Computed values

DFT-PBEsol gives GaZr4N3 [P6_3/mmc, no. 194] a unit cell volume (16 atoms) of 220.2 Å³ and a volume per atom of 13.76 Å³.